rSCAN run on Cu2SrSi2 (space group I4/mmm) finished: N(E) within ~0.2 eV of EF = 0.308 states/eV per atom
DFT (r2SCAN) run on Tm5Ni2Bi (space group I4/mcm) finished: ΔHf = -0.52 eV atom⁻¹
a model fitted to full electron-phonon transport (PBEsol, on bands fitted to HSE06's) run on zinc blende gallium phosphide (space group F-43m) finished: highest direction-averaged electron power factor (PF), modelled by a fit to full matrix elements = 45 μW/(cm K²)
r²SCAN+SOC run on Al2InBiS6 (space group C2/c) finished: intrinsic S at 900 K = -198 uV/K
DFT (r2SCAN) run on AlPdNiLa (space group P6_3mc) finished: C_abs/V of a small sphere in water (400–700 nm) = 21 μm²/μm³, C_abs/V of a small sphere in water (700–1350 nm) = 7.0 μm²/μm³
r²SCAN+SOC run on Ag2GeS3 (space group Cmc2_1), p-type transport (remark: The undoped crystal's own electrons and holes change the coefficient by 10 μV/K or more up to 10¹⁸ per cm³ at 900 K, and the second set's often at heavier doping and lower temperature too. Those values hang on the gap, and on giving electrons and holes the same relaxation time. r2SCAN usually makes a gap too narrow. HSE06 gives these bands a gap of 1.62 eV) finished: (PF/τ)_max (300 K) = 7.0 ×10¹⁰ W/(m K² s), (PF/τ)_max (600 K) = 18 ×10¹⁰ W/(m K² s), (PF/τ)_max (900 K) = 30 ×10¹⁰ W/(m K² s)
DFT (PBEsol) run on Zn2HgBe2Se5 (space group R3m), +1.5% uniaxial strain along [11-20], other dimensions held finished: hole conductivity effective mass (directional harmonic mean) = 0.346 m_0, E_strained − E_unstrained = 1.378 meV/atom, stress along the uniaxial loading direction (positive for tension) = 1.466 GPa
r²SCAN+rVV10 run on CaGeI4 (space group C2/m) finished: ΔHf = -1.07 eV atom⁻¹
LDA+U run on La2Hf2O7 (space group C2/m) finished: CBM effective mass = 0.51 m_0
r²SCAN shifted to the HSE06 gap run on LiAgGa2Se4 (space group I-4) finished: calculated onset energy in excess of the band gap Eg = 0.11 eV, E_onset (direct absorption, α = 10/μm) = 3.25 eV, α at 589 nm (direct transitions only) = 0.00 per μm, ideal solar cell efficiency for a 0.5 μm thick absorber with direct absorption only = 14.0 %
PET-OMat-S (machine-learned potential) run on AuZn2AlTe4 (space group I-42m) finished: incompressibility = 45 GPa
DFT (r2SCAN) run on Cu3TeS3F (space group R3m) finished: convex hull distance ΔE_hull = 91 meV/atom, energy of cohesion = 3.44 eV atom⁻¹, calculated density = 4.87 g cm⁻³, formation enthalpy with spin-orbit coupling = -0.473 eV atom⁻¹
DFT (r2SCAN) run on TiCu2Na2Se4 (space group C2/m) finished: ΔHf = -0.96 eV atom⁻¹
r²SCAN+U run on RbVO(PO4) (rubidium vanadyl phosphate) (space group P2_12_12_1), at 300 K finished: 100 × F_cubic/F_harmonic at classical thermal displacements = 14
rMS-RPBEl run on Mg3Ge2 (space group P4_32_12), (100) surface, 8.0 Å film finished: work function = 3.68 eV
DFT (r2SCAN) run on CoCu3 (space group I4/mmm) finished: ΔHf = 0.12 eV atom⁻¹
DFT (r2SCAN) run on Mn4Y3Ge4 (space group Immm) finished: maximum local spin magnetic moment μ_spin within a sphere = 3.68 Bohr magnetons, energy difference E_non-AM − EAM between the most stable non-altermagnetic and altermagnetic orders = -102 meV per magnetic atom
DFT (r2SCAN) run on La2IrIn8 (space group P4/mmm) finished: ε2 at 3 eV excluding the intraband (Drude) term = 9.2, ε2 at 5 eV excluding the intraband (Drude) term = 8.8
DFT (r2SCAN) run on BiSnCu (space group P6_3mc), at 4 GPa finished: calculated bandgap energy = 0.00 eV
DFT (r2SCAN) run on Mn3Nb2Si (space group P6_3/mmc) finished: ε2 at 0.5 eV excluding the intraband (Drude) term = 87, ε2 at 0.75 eV excluding the intraband (Drude) term = 65, ε2 at 1 eV excluding the intraband (Drude) term = 59, ε2 at 1.25 eV excluding the intraband (Drude) term = 47, ε2 at 1.5 eV excluding the intraband (Drude) term = 35, ε2 at 2 eV excluding the intraband (Drude) term = 29
DFT (r2SCAN) run on SnGaZn2 (space group I-42d) finished: per-atom electron population of the occupied Sn(5s) states = 1.6, centroid of the occupied Sn 5s PDOS (EF = 0) = -7.12 eV, per-atom electron population of the occupied Sn(5p) states = 3.1, centroid of the occupied Sn 5p PDOS (EF = 0) = -2.76 eV
hybrid DFT (HSE06) run on Zn4CdS3Se2 (space group R3m) (remark: doubtful: it includes the strain energy of another functional's geometry) finished: ΔHf = -0.88 eV atom⁻¹
DFT (r2SCAN) run on In2TeO6 (indium tellurate) (space group P321) finished: Fröhlich α (electrons) = 1.23, stabilisation energy of the electron polaron = 76 meV, polaron mass for electrons = 0.30 m_0, averaged LO-phonon energy ELO = 61 meV
optB86b-vdW run on TiW2Se6 (space group P-6m2) (remark: doubtful: it includes the strain energy of another functional's geometry) finished: ΔHf = -0.69 eV atom⁻¹